DFT results

r2SCAN with HSE06 band edges predicts that the Ca_U defect in Ba2CaUO6 (space group C2/m) has a luminescence band width at 300 K for capture of an electron by the defect with charge -3 of 0.64 eV.